First-principles data

According to r2SCAN meta-GGA, Li3Er2ScSe6 (space group C2/m) has a minimum Sc–Se interatomic distance of 2.73 angstrom, a minimum Li–Se interatomic distance of 2.77 angstrom and a minimum Er–Se interatomic distance of 2.81 angstrom. At the HSE06+D3 level, VOSe (space group C2/m) shows a highest magnetic moment on any atom of 1.34 Bohr magnetons and a magnetic polarization J of 0.26 T. According to GGA-PBEsol, Rb2Mg2PSb (space group P4mm) has a lowest optical phonon frequency at Γ (imaginary shown as negative) of 63.19 cm⁻¹. According to r2SCAN meta-GGA, KCN7 (space group P21/c) has a F_vib including zero-point energy at 50 K of 119 meV/atom, a F_vib including zero-point energy at 100 K of 116 meV/atom, a F_vib including zero-point energy at 200 K of 104 meV/atom, a F_vib including zero-point energy at 298 K of 85 meV/atom, a F_vib including zero-point energy at 600 K of 2 meV/atom and a F_vib including zero-point energy at 1000 K of -154 meV/atom.